First-principles data

* kalsilite (KAlSiO4) in P63: diffusion Monte Carlo on cohesion (with LDA's fixed nodes, against r2SCAN) diffusion Monte Carlo correction to the cohesive energy 0.01 eV/atom
* α-TeO2 in P41212: diffusion Monte Carlo on cohesion (with LDA's fixed nodes, against r2SCAN) diffusion Monte Carlo correction to the cohesive energy -0.20 eV/atom